{"formula": "HfZrTiTe5S", "sg": "P1", "xc": "r2SCAN+D3(BJ)", "average distance between Te and its 3 nearest neighbours [angstrom]": 2.855}